Calculated properties

r²SCAN+rVV10 with HSE06 band edges gives oxygen substituting for antimony (OSb) in ordered In$_{0.25}$Al$_{0.75}$Sb [P$\bar{4}$3m] (defect formation energy minimized over growth conditions) a defect formation energy E^f for a mid-gap Fermi level of 3.01 eV. r²SCAN+rVV10 with HSE06 band edges gives S vacancy in Ge2SiS4 [P21/c] (site 4e at 0.25 0.54 0.41, in the growth that favours it most) (remark: further charges may be stable) a defect formation energy E^f for a mid-gap Fermi level of 1.70 eV. r²SCAN with HSE06 band edges gives interstitial H in Li2O [Pnma] (in the growth that favours it most) a defect formation energy E^f for a mid-gap Fermi level of 2.37 eV. r²SCAN with HSE06 band edges gives zirconium substituting for yttrium (ZrY) in monoclinic yttrium oxide (4i site, fractional coordinates 0.47, 0, 0.19, growth regime where this defect forms most readily) (remark: further charges may be stable) a defect formation energy E^f for a mid-gap Fermi level of -1.29 eV. r²SCAN with HSE06 band edges predicts that an oxygen vacancy (VO) in cesium scandium molybdate (CsScMo$_2$O$_8$) [P$\bar{3}$m1] (6i site, fractional coordinates 0.17, 0.83, 0.35, growth regime where this defect forms most readily) (remark: further charges may be stable) has a defect formation energy E^f for a mid-gap Fermi level of 0.62 eV. r²SCAN with HSE06 band edges gives Li on Ca's site in CaCo2O4 [Pnma] (in the growth that favours it most) a defect formation energy E^f for a mid-gap Fermi level of 0.73 eV. r²SCAN with HSE06 band edges gives nitrogen substituting for oxygen (NO) in neodymium iodate (Nd(IO$_3$)$_3$) [P2$_1$/c] (4e (0.36, 0.09, 0.95), μ$_i$ from equilibrium with the host's decomposition phases) (remark: further charges may be stable) a defect formation energy E^f for a mid-gap Fermi level of 4.89 eV. r²SCAN with HSE06 band edges predicts that nitrogen substituting for oxygen (NO) in Mg$_3$Nb$_6$O$_{11}$ [P$\bar{3}$m1] (Wyckoff 3f, x = 0.5, y = 0, z = 0.5, most favourable chemical potentials for this defect) (remark: further charges may be stable) has a defect formation energy E^f for a mid-gap Fermi level of 0.68 eV. r²SCAN with HSE06 band edges predicts that a gallium-on-calcium antisite (GaCa) in calcium thiogallate (CaGa$_2$S$_4$) [Fddd] (8a site (0.12, 0.12, 0.12), most favorable growth conditions for the defect) has a defect formation energy E^f for a mid-gap Fermi level of 1.23 eV. r²SCAN+rVV10 with HSE06 band edges gives a titanium vacancy (VTi) in Ba$_3$TiS$_5$ [I4/mcm] (defect formation energy minimized over growth conditions) (remark: further charges may be stable) a defect formation energy E^f for a mid-gap Fermi level of 1.92 eV. r²SCAN+rVV10 with HSE06 band edges predicts that a selenium-on-sulfur antisite (SeS) in Ba$_2$HfSe$_2$S$_2$ [I4/mmm] (defect formation energy minimized over growth conditions) (remark: further charges may be stable) has a defect formation energy E^f for a mid-gap Fermi level of 0.30 eV. r²SCAN with HSE06 band edges predicts that an oxygen vacancy (VO) in Ca$_4$Al$_2$Si$_2$O$_{11}$ [C2] (growth environment most conducive to this defect, lattice site 4c (0.22, 0.23, 0.99)) (remark: further charges may be stable) has a defect formation energy E^f for a mid-gap Fermi level of 0.94 eV. r²SCAN+rVV10 with HSE06 band edges predicts that the hydrogen interstitial (H$_\text{i}$) in BaPdS$_2$ [Cmcm] (defect formation energy minimized over growth conditions) (remark: further charges may be stable) has a defect formation energy E^f for a mid-gap Fermi level of 1.04 eV. r²SCAN+rVV10 with HSE06 band edges gives K on Ba's site in BaGaAlTe4 [P4/nbm] (in the growth that favours it most) a defect formation energy E^f for a mid-gap Fermi level of 0.21 eV. r²SCAN+rVV10 with HSE06 band edges gives an aluminum vacancy (VAl) in aluminum selenide (Al$_2$Se$_3$) [Cc] (4a site (0, 0.08, 0), most favorable growth conditions for the defect) (remark: further charges may be stable) a defect formation energy E^f for a mid-gap Fermi level of 0.99 eV. r²SCAN with HSE06 band edges predicts that Ge on Sb's site in YNiSb [F-43m] (in the growth that favours it most) has a defect formation energy E^f for a mid-gap Fermi level of 0.33 eV. r²SCAN+rVV10 with HSE06 band edges predicts that silicon substituting for aluminum (SiAl) in ordered CuAlTe$_{1.5}$Se$_{0.5}$ [C2] (defect formation energy minimized over growth conditions) has a defect formation energy E^f for a mid-gap Fermi level of 1.13 eV. r²SCAN with HSE06 band edges predicts that carbon substituting for oxygen (CO) in Y$_2$MoO$_3$(SeO$_3$)$_3$ [P$\bar{1}$] (2i site, fractional coordinates 0.08, 0.6, 0.38, growth regime where this defect forms most readily) (remark: further charges may be stable) has a defect formation energy E^f for a mid-gap Fermi level of 6.02 eV. r²SCAN with HSE06 band edges gives La on Pt's site in La2ZnPtO6 [P21/c] (in the growth that favours it most) (remark: further charges may be stable) a defect formation energy E^f for a mid-gap Fermi level of 2.37 eV. r²SCAN+rVV10 with HSE06 band edges gives a bismuth-on-actinium antisite (BiAc) in Rb$_3$Ac$_2$BiS$_6$ [C2/m] (defect formation energy minimized over growth conditions) (remark: further charges may be stable) a defect formation energy E^f for a mid-gap Fermi level of -0.01 eV. r²SCAN with HSE06 band edges gives fluorine substituting for oxygen (FO) in calcium metagermanate perovskite [Pnma] (growth environment most conducive to this defect, lattice site 4c (0.49, 0.25, 0.57)) a defect formation energy E^f for a mid-gap Fermi level of -0.17 eV. r²SCAN with HSE06 band edges gives a zinc vacancy (VZn) in smithsonite (zinc carbonate) [R$\bar{3}$c] (defect formation energy minimized over growth conditions) (remark: further charges may be stable) a defect formation energy E^f for a mid-gap Fermi level of 0.64 eV. r²SCAN+rVV10 with HSE06 band edges predicts that interstitial H in BaMg2P2 [P-3m1] (in the growth that favours it most) has a defect formation energy E^f for a mid-gap Fermi level of 1.24 eV. r²SCAN+rVV10 with HSE06 band edges gives tin substituting for indium (SnIn) in AgInSeS [Cc] (defect formation energy minimized over growth conditions) (remark: further charges may be stable) a defect formation energy E^f for a mid-gap Fermi level of 0.28 eV.